DFT results

orthorhombic Al$_{4}$InP$_{4}$As in Imm2
functional: SevenNet-l3i5 (machine-learned potential)
conventional cell volume: 447.4 Å³
number of formula units Z: 2